First-principles data

pyrite-type MgSe$_{2}$, F-on-Se substitution, in the growth that favours it most
functional: r2SCAN with HSE06 band edges
remark: further charges may be stable
formation energy in the 0 charge state with the Fermi level at the valence band maximum: 1.93 eV
formation energy in the -1 charge state with the Fermi level at the valence band maximum: 2.88 eV